Computed values

trigonal TaTi$_2$O$_6$ (space group No. 163) was studied in MACE-MPA-0 (machine-learned potential), where its G$_{VRH}$ equals 90.71 GPa, its E$_{VRH}$ equals 233.9 GPa, its largest normal-mode wavenumber at the simulation cell's Brillouin-zone center equals 647.9 cm⁻¹, its relative energy taking the P$\bar{3}$1m atomic ordering with 67% unlike-species pairs as zero equals 49.98 meV/atom, its Poisson's ratio from the Hill-averaged bulk and shear moduli equals 0.289 and its polycrystalline P-wave velocity equals 6.998 km/s.